DFT results

DFT (r2SCAN) predicts that Rh2IrS6 (C2/m) has a reflectivity at 450 nm of 50 %, a reflectivity at 550 nm of 48 %, a reflectivity at 633 nm of 44 % and a reflectivity at 650 nm of 43 %.
DFT (r2SCAN) predicts that Ru3Hf3GeAs2 (P-62m) has a reflectivity at 450 nm of 50 %, a reflectivity at 550 nm of 50 %, a reflectivity at 633 nm of 53 % and a reflectivity at 650 nm of 52 %.
DFT (r2SCAN) predicts that Ir3Rh3Nb2 (Pmmm) has a reflectivity at 450 nm of 67 %, a reflectivity at 550 nm of 62 %, a reflectivity at 633 nm of 65 % and a reflectivity at 650 nm of 65 %.
DFT (r2SCAN) gives Ti6C4Bi (Cmcm) a reflectivity at 450 nm of 47 %, a reflectivity at 550 nm of 46 %, a reflectivity at 633 nm of 46 % and a reflectivity at 650 nm of 47 %.
r2SCAN+rVV10 predicts that Ga2SrAs2 (R-3m) has a reflectivity at 450 nm of 42 %, a reflectivity at 550 nm of 41 %, a reflectivity at 633 nm of 38 % and a reflectivity at 650 nm of 38 %.
DFT (r2SCAN) gives La2Au3ZnGe4 (P-4m2) a reflectivity at 450 nm of 55 %, a reflectivity at 550 nm of 56 %, a reflectivity at 633 nm of 53 % and a reflectivity at 650 nm of 53 %.
DFT (r2SCAN) predicts that Sn9In2Ba (R-3m) has a reflectivity at 450 nm of 76 %, a reflectivity at 550 nm of 71 %, a reflectivity at 633 nm of 73 % and a reflectivity at 650 nm of 73 %.
DFT (r2SCAN) gives InMgY2 (P4/mmm) a reflectivity at 450 nm of 51 %, a reflectivity at 550 nm of 53 %, a reflectivity at 633 nm of 55 % and a reflectivity at 650 nm of 56 %.
DFT (r2SCAN) gives Ho3Pt2Ga9 (Immm) a reflectivity at 450 nm of 56 %, a reflectivity at 550 nm of 56 %, a reflectivity at 633 nm of 57 % and a reflectivity at 650 nm of 57 %.
DFT (r2SCAN) predicts that Zn4Pd4Sc3 (Immm) has a reflectivity at 450 nm of 51 %, a reflectivity at 550 nm of 62 %, a reflectivity at 633 nm of 66 % and a reflectivity at 650 nm of 67 %.
DFT (r2SCAN) predicts that Ag4PtPd (Pmmm) has a reflectivity at 450 nm of 51 %, a reflectivity at 550 nm of 60 %, a reflectivity at 633 nm of 61 % and a reflectivity at 650 nm of 61 %.
DFT (r2SCAN) predicts that Zr5MgP6 (C2/m) has a reflectivity at 450 nm of 37 %, a reflectivity at 550 nm of 37 %, a reflectivity at 633 nm of 35 % and a reflectivity at 650 nm of 35 %.
DFT (r2SCAN) predicts that Ga3Pd2RhMg3 (P-62m) has a reflectivity at 450 nm of 49 %, a reflectivity at 550 nm of 60 %, a reflectivity at 633 nm of 66 % and a reflectivity at 650 nm of 68 %.
DFT (r2SCAN) gives ZnFe2C (R3m) a reflectivity at 450 nm of 47 %, a reflectivity at 550 nm of 49 %, a reflectivity at 633 nm of 56 % and a reflectivity at 650 nm of 57 %.
r2SCAN+U gives IrCr2FeO8 (Cmmm) a reflectivity at 450 nm of 20 %, a reflectivity at 550 nm of 19 %, a reflectivity at 633 nm of 24 % and a reflectivity at 650 nm of 24 %.
r2SCAN+rVV10 predicts that Ca6YSe8 (Fm-3m) has a reflectivity at 450 nm of 17 %, a reflectivity at 550 nm of 14 %, a reflectivity at 633 nm of 11 % and a reflectivity at 650 nm of 11 %.
r2SCAN+rVV10 predicts that CaPdBi2 (P4/nmm) has a reflectivity at 450 nm of 39 %, a reflectivity at 550 nm of 67 %, a reflectivity at 633 nm of 73 % and a reflectivity at 650 nm of 73 %.
DFT (r2SCAN) gives MnNiZn2 (Fm-3m) a reflectivity at 450 nm of 43 %, a reflectivity at 550 nm of 43 %, a reflectivity at 633 nm of 54 % and a reflectivity at 650 nm of 56 %.
DFT (r2SCAN) predicts that NbTaC2 (R3m) has a reflectivity at 450 nm of 51 %, a reflectivity at 550 nm of 54 %, a reflectivity at 633 nm of 57 % and a reflectivity at 650 nm of 58 %.
DFT (r2SCAN) gives In5Pd6Hf (Cmmm) a reflectivity at 450 nm of 50 %, a reflectivity at 550 nm of 53 %, a reflectivity at 633 nm of 54 % and a reflectivity at 650 nm of 55 %.
DFT (r2SCAN) predicts that IrCo2Ti3 (P4/mmm) has a reflectivity at 450 nm of 52 %, a reflectivity at 550 nm of 50 %, a reflectivity at 633 nm of 49 % and a reflectivity at 650 nm of 49 %.
DFT (r2SCAN) predicts that LaCuAl (P-62m) has a reflectivity at 450 nm of 56 %, a reflectivity at 550 nm of 60 %, a reflectivity at 633 nm of 59 % and a reflectivity at 650 nm of 59 %.
DFT (r2SCAN) gives ScTiAg (Cmcm) a reflectivity at 450 nm of 55 %, a reflectivity at 550 nm of 55 %, a reflectivity at 633 nm of 55 % and a reflectivity at 650 nm of 56 %.
DFT (r2SCAN) predicts that Sn3InRh4Ca2 (P-4m2) has a reflectivity at 450 nm of 49 %, a reflectivity at 550 nm of 57 %, a reflectivity at 633 nm of 62 % and a reflectivity at 650 nm of 63 %.
DFT (r2SCAN) gives Au3CuLa (Cmcm) a reflectivity at 450 nm of 44 %, a reflectivity at 550 nm of 54 %, a reflectivity at 633 nm of 55 % and a reflectivity at 650 nm of 56 %.
DFT (r2SCAN) gives RuFeY (Imma) a reflectivity at 450 nm of 57 %, a reflectivity at 550 nm of 59 %, a reflectivity at 633 nm of 60 % and a reflectivity at 650 nm of 61 %.
r2SCAN+rVV10 predicts that C3N (Cmmm) has a reflectivity at 450 nm of 15 %, a reflectivity at 550 nm of 16 %, a reflectivity at 633 nm of 16 % and a reflectivity at 650 nm of 16 %.
DFT (r2SCAN) predicts that Pd2AgAu (Imma) has a reflectivity at 450 nm of 51 %, a reflectivity at 550 nm of 57 %, a reflectivity at 633 nm of 61 % and a reflectivity at 650 nm of 62 %.
DFT (r2SCAN) gives Al4Ni4La3 (I-43m) a reflectivity at 450 nm of 51 %, a reflectivity at 550 nm of 53 %, a reflectivity at 633 nm of 55 % and a reflectivity at 650 nm of 55 %.
DFT (r2SCAN) gives AlAuY (Pnma) a reflectivity at 450 nm of 45 %, a reflectivity at 550 nm of 51 %, a reflectivity at 633 nm of 57 % and a reflectivity at 650 nm of 58 %.
DFT (r2SCAN) gives Sn2ZnRhSr (P4/nmm) a reflectivity at 450 nm of 45 %, a reflectivity at 550 nm of 59 %, a reflectivity at 633 nm of 59 % and a reflectivity at 650 nm of 58 %.
DFT (r2SCAN) predicts that Ru2VTi (Fm-3m) has a reflectivity at 450 nm of 64 %, a reflectivity at 550 nm of 64 %, a reflectivity at 633 nm of 61 % and a reflectivity at 650 nm of 60 %.